| Crystal | Symmetry | System | Method | Work function [eV] |
|---|---|---|---|---|
| Pt<sub>5</sub>Sn | C2/m | (100) slab, film thickness 8.3 Å | DFT (r2SCAN) | 5.1 |